First-principles data

crystal; symmetry; method; strongest infrared line [cm-1]; strongest infrared line's intensity [km/mol]; total infrared intensity [km/mol]; highest polar longitudinal frequency [cm-1]
CaSc2HfS6; R3; r2SCAN meta-GGA; 267; 2463; 8021; 389
monoclinic SnPdSe3; C2/m, No. 12; r2SCAN+rVV10 and r2SCAN; 221; 237; 448; 261
BeSiAsP; I212121; r2SCAN meta-GGA; 546; 267; 1101; 580
orthorhombic Sn2CaS5; Pmmn, No. 59; r2SCAN+rVV10 and r2SCAN; 307; 613; 2464; 427
hexagonal AlMgGd3S7; P6_3, No. 173; r2SCAN and HSE06; 251; 999; 6045; 496
hexagonal ZnBaOTe; P6_3mc, No. 186; r2SCAN+rVV10 and r2SCAN; 273; 863; 1717; 578
CaBe(PO4)F; P21/c; r2SCAN meta-GGA; 1111; 614; 5287; 1190
rhombohedral WLaN3; -; r2SCAN meta-GGA; 257; 7859; 16269; 825
orthorhombic GaSeF; Pnnm, No. 58; r2SCAN+rVV10 and r2SCAN; 237; 153; 683; 640
MgAl2(PO4)2(OH)2·8H2O; P-1; r2SCAN meta-GGA; 3047; 5705; 37993; 3750
orthorhombic AlBaH5; Pna2_1, No. 33; r2SCAN meta-GGA; 693; 3884; 14947; 1750
spinel Y2CdS4; Fd-3m; r2SCAN+rVV10 and r2SCAN; 208; 2040; 3350; 345
monoclinic AlBiS3; P2_1/c, No. 14; r2SCAN+rVV10 and r2SCAN; 411; 614; 2996; 461
trigonal Ba3Si6O9N4; P3, No. 143; r2SCAN meta-GGA; 878; 5093; 18000; 1105
CaNbO4; P-1; r2SCAN meta-GGA; 535; 1124; 5167; 871
triclinic MgBi2F12; P-1, No. 2; r2SCAN+rVV10 and r2SCAN; 543; 554; 2829; 624
AuTa2F12; P-1; r2SCAN+rVV10 and HSE06; 599; 973; 4213; 740
LaMgB3O7; Cmme; r2SCAN meta-GGA; 1192; 2814; 11194; 1357
orthorhombic VBaKO4; Pnma, No. 62; r2SCAN meta-GGA; 810; 1258; 4122; 910
orthorhombic ScAgBaTe2Se; Cmcm, No. 63; r2SCAN+rVV10 and r2SCAN; 143; 608; 1881; 237